We ran PBEsol+DMFT on the (001) surface of Ni2Cu [I41/amd] (5.2 Å film) and found that its Sommerfeld coefficient γ is 82.80 mJ/(mol K²).

When a (0001) slab of Rh3Ru4 [P6_3/m, No. 176] (slab thickness = 4.3 Å) is calculated with PBEsol+DMFT, the Sommerfeld coefficient γ is 31.906 mJ/(mol K²).

We ran DFT (r2SCAN) on Ga2S4Sr [I422, No. 97] and found that its heat capacity C_v at 50 K is 46.2 J/(mol K), its heat capacity C_v at 100 K is 94.5 J/(mol K), its heat capacity C_v at 200 K is 141.4 J/(mol K), its heat capacity C_v at 298 K is 157.5 J/(mol K), its heat capacity C_v at 600 K is 170.1 J/(mol K) and its heat capacity C_v at 1000 K is 172.9 J/(mol K).

When Cu3PdSc4 [P4/mmm, No. 123] is calculated with DFT (r2SCAN), the energy above the convex hull is 3 meV/atom, the energy of cohesion is 4.41 eV/atom, the total DOS at the Fermi energy is 0.68 per eV per atom, the Sommerfeld constant without mass enhancement is 12.72 mJ/(mol K²) and the ρ_calc is 5.76 g/cm^3.